Simulation summary

r2SCAN run on CaYPt2P2 (space group P-3m1) finished: width of hyperbolic range = 0.35 eV, mean interband ε2 from 800 to 2500 nm = 25
r2SCAN run on Y2NiIr (space group Amm2, no. 38) finished: width of hyperbolic range = 0.00 eV, mean interband ε2 from 800 to 2500 nm = 28
r2SCAN run on Y4ZnSeS2 (space group P2/m, no. 10) finished: width of hyperbolic range = 0.00 eV, mean interband ε2 from 800 to 2500 nm = 24
r2SCAN run on Sc2ZrCu3Al3 (space group Amm2, no. 38) finished: width of hyperbolic range = 0.00 eV, mean interband ε2 from 800 to 2500 nm = 38